Calculations on rhombohedral In7 Pd2 Y3 in R-3m with r2SCAN yield a cell volume V (hexagonal axes) of 835.4 Å³ and a number of atoms in the cell of 36.

With PET-OMat-S (machine-learned potential), we obtain for W5Al in Cmmm a cell volume V of 191.6 Å³ and a number of formula units Z of 2.

With r²SCAN+rVV10, we obtain for tetragonal Ba5 K1 Sc4 Sn4 in P4/mmm a cell volume V of 538.7 Å³ and a number of formula units Z of 1.

With PBEsol+D3, we obtain for monoclinic C₆H₈N₂O₂ in P2₁/c a cell volume V (Z = 2) of 286.3 Å³ and a volume per atom of 7.953 Å³.

Calculations on In6PBi2Sb3 in Cm with N12 yield a cell volume V (24 atoms) of 822.9 Å³.

With r2SCAN, we obtain for Sr2AuBiO6 in C2/m a cell volume V of 302.6 Å³ and a number of formula units Z of 2.

With PBE, we obtain for hexagonal Ag1 As1 Ca1 in P6₃/mmc a cell volume V of 138.6 Å³, a number of formula units Z of 2 and a volume per atom of 23.11 Å³.

With r2SCAN, we obtain for monoclinic Bi1 K1 S1 Se1 in P2/m a cell volume V (Z = 2) of 232.0 Å³.

Calculations on orthorhombic As1 Ni1 Rh1 in Pnma with r2SCAN yield a cell volume V (12 atoms) of 156.6 Å³ and a volume per atom of 13.05 Å³.

Calculations on tetragonal B2 Be1 Se4 in P4₂/m with r2SCAN yield a cell volume V of 396.5 Å³ and a number of atoms in the cell of 14.

Calculations on cubic Cu2 Ga1 Ti1 in Fm-3m with SCAN yield a cell volume V of 210.4 Å³ and a number of formula units Z of 4.

With optB86b-vdW, we obtain for monoclinic silicon arsenide a cell volume V (24 atoms) of 545.8 Å³.